{"formula": "CoF4", "sg": "Cccm, orthorhombic", "xc": "r2SCAN+U", "unit cell volume (20 atoms) [Å³]": 282.0, "volume per atom [Å³]": 14.10}
{"formula": "AgPt4MgSb", "sg": "P4/mmm, tetragonal", "xc": "DFT-HSE06", "unit cell volume (7 atoms) [Å³]": 120.0}
{"formula": "TaNb2Mo5", "sg": "I4/mmm", "xc": "DFT-r2SCAN", "unit cell volume [Å³]": 262.5, "number of formula units Z": 2}
{"formula": "NbTaY2O8", "sg": "P2, monoclinic", "xc": "DFT-PBEsol", "unit cell volume [Å³]": 144.7, "number of atoms in the cell": 12}
{"formula": "Fe3Ti", "sg": "Fm-3m, cubic", "xc": "DFT-r2SCAN", "unit cell volume (Z = 4) [Å³]": 198.9}
{"formula": "AlIn3Sb2As2", "sg": "C2, monoclinic", "xc": "PET-OMAD-S (machine-learned potential)", "unit cell volume [Å³]": 476.0, "number of formula units Z": 2}
{"formula": "PdPtSbP", "sg": "P3m1", "xc": "DFT-PBE", "unit cell volume [Å³]": 76.63, "number of atoms in the cell": 4}
{"formula": "MgCd2SSe2", "sg": "P-3m1", "xc": "DFT-PBE", "unit cell volume [Å³]": 130.8, "number of atoms in the cell": 6}
{"formula": "TiNbCo5Pt", "sg": "Pmm2", "xc": "DFT (LDA)", "unit cell volume (Z = 1) [Å³]": 92.75}
{"formula": "Mg2GeTe4", "sg": "I-4", "xc": "r2SCAN+rVV10", "unit cell volume (14 atoms) [Å³]": 457.9}
{"formula": "AlAgPd2", "sg": "P4/mmm, tetragonal", "xc": "PET-OMat-S (machine-learned potential)", "unit cell volume [Å³]": 61.95, "number of formula units Z": 1}
{"formula": "Cu4S", "sg": "P-42_1c, tetragonal", "xc": "DFT-r2SCAN", "remark": "doubtful", "unit cell volume [Å³]": 135.9, "number of atoms in the cell": 10, "volume per atom [Å³]": 13.59}
{"formula": "CsNaY2InO2F9", "sg": "Amm2, orthorhombic", "xc": "r2SCAN+rVV10", "unit cell volume [Å³]": 486.7, "number of atoms in the cell": 32}
{"formula": "IrY6Se5", "sg": "C2/m, monoclinic", "xc": "DFT-r2SCAN", "unit cell volume [Å³]": 593.3, "number of atoms in the cell": 24}
{"formula": "AlNbTi2", "sg": "Fm-3m, cubic", "xc": "DFT-r2SCAN", "unit cell volume [Å³]": 267.5, "number of atoms in the cell": 16}
{"formula": "In2CuKS4", "sg": "I-42m, tetragonal", "xc": "DFT-PBEsol", "unit cell volume (Z = 2) [Å³]": 401.0}
{"formula": "Sn2Na3ClF6", "sg": "R-3c, rhombohedral", "xc": "PBE0", "unit cell volume (hexagonal axes, 72 atoms) [Å³]": 1272}
{"formula": "ZnSc2Zr3", "sg": "P4/mmm, tetragonal", "xc": "DFT (LDA)", "unit cell volume [Å³]": 120.9, "number of atoms in the cell": 6, "volume per atom [Å³]": 20.15}
{"formula": "PbSr4Te4Se", "sg": "R3m, rhombohedral", "xc": "HSE06+D3", "unit cell volume (hexagonal axes, Z = 3) [Å³]": 1007, "volume per atom [Å³]": 33.57}
{"formula": "PtPdCa2H8", "sg": "C2/m, monoclinic", "xc": "vdW-DF-cx", "unit cell volume (24 atoms) [Å³]": 250.9}
{"formula": "CuOF", "sg": "Pna21", "xc": "HSE06+D3(BJ)", "unit cell volume [Å³]": 520.6, "number of formula units Z": 16}
{"formula": "Sn3Si2GeN8", "sg": "Cm, monoclinic", "xc": "DFT-HSE06", "unit cell volume [Å³]": 304.1, "number of atoms in the cell": 28}
{"formula": "Cu5Hg", "sg": "P4/mmm, tetragonal", "xc": "DFT-PBEsol", "unit cell volume [Å³]": 76.93, "number of formula units Z": 1}
{"formula": "Mn11ZnO16", "sg": "C222, orthorhombic", "xc": "r2SCAN+U", "unit cell volume (56 atoms) [Å³]": 626.6}